Simulation summary

| Crystal | Symmetry | Theory | Remark | Result |
|---|---|---|---|---|
| Ag2Sc | I4/mmm | RPBE | - | volume of the conventional unit cell (6 atoms) 118.5 Å³; volume per atom 19.75 Å³ |
| AlCaNbO5 | C2/c | r²SCAN+rVV10 | - | volume of the conventional unit cell 398.1 Å³; number of atoms in the cell 32 |
| Hf4N3 | C2/m | hybrid DFT (HSE06) | - | volume of the conventional unit cell 184.9 Å³; number of atoms in the cell 14 |
| H2I5In | P1 | MACE-MPA-0+D3(BJ) (machine-learned potential) | - | volume of the conventional unit cell (Z = 1) 282.0 Å³ |
| K2MnF6 | P63mc | r²SCAN+U | - | volume of the conventional unit cell (18 atoms) 257.9 Å³ |
| Co6InO8 | Fm-3m | DFT-PBEsol | - | volume of the conventional unit cell 704.2 Å³; number of atoms in the cell 60 |
| Al3Rh | Pm-3m | DFT (r2SCAN) | - | volume of the conventional unit cell (4 atoms) 57.21 Å³; volume per atom 14.30 Å³ |
| Tl2CdGeTe4 | I-42m | DFT-PBE | - | volume of the conventional unit cell (Z = 2) 544.5 Å³ |
| Na | Im-3m | PET-OMAD-S (machine-learned potential) | - | volume of the conventional unit cell 72.48 Å³; number of atoms in the cell 2; volume per atom 36.24 Å³ |
| GeIrNb | Pnma | DFT (r2SCAN) | - | volume of the conventional unit cell 187.0 Å³; number of atoms in the cell 12 |
| Se5Ti4 | P-1 | DFT (r2SCAN) | - | volume of the conventional unit cell (9 atoms) 178.6 Å³; volume per atom 19.84 Å³ |
| K2MoO2S2 | C2/c | r²SCAN+rVV10 | - | volume of the conventional unit cell 628.3 Å³; number of formula units Z 4 |
| PtSi2Zr | Pmn21 | MACE-MPA-0 (machine-learned potential) | - | volume of the conventional unit cell (Z = 2) 125.7 Å³ |
| As3Sb2U3 | P21/m | r²SCAN+rVV10 | - | volume of the conventional unit cell (Z = 2) 396.0 Å³; volume per atom 24.75 Å³ |
| MgAuInTe3 | P1 | DFT-PBEsol | - | volume of the conventional unit cell (6 atoms) 197.5 Å³ |
| Au3Sb | I4/mmm | vdW-DF-cx | - | volume of the conventional unit cell 152.0 Å³; number of atoms in the cell 8 |
| BeMnSe2 | I-42d | DFT (r2SCAN) | not the ground state | volume of the conventional unit cell 336.8 Å³; number of atoms in the cell 16 |
| Ge2LaMn2N | Cmmm | PET-OMat-S (machine-learned potential) | - | volume of the conventional unit cell 190.3 Å³; number of atoms in the cell 12 |
| ordered Mg0.5Zn1.5Cu | Cmmm | HSEsol | - | volume of the conventional unit cell (12 atoms) 177.7 Å³; volume per atom 14.81 Å³ |
| ZrGeTe | P4/nmm | DFT-PBE | - | volume of the conventional unit cell (6 atoms) 140.2 Å³ |
| In2PoRb2Te | P-1 | DFT-PBEsol | - | volume of the conventional unit cell 475.2 Å³; number of atoms in the cell 12 |
| ordered W0.25Mo0.75 | Fm-3m | DFT (r2SCAN) | - | volume of the conventional unit cell (16 atoms) 251.2 Å³ |
| α-quartz O2Si | P3221 | DFT (r2SCAN) | - | volume of the conventional unit cell (Z = 3) 113.8 Å³ |
| Br2C4F6Te | C2/c | rVV10 | - | volume of the conventional unit cell 943.1 Å³; number of formula units Z 4 |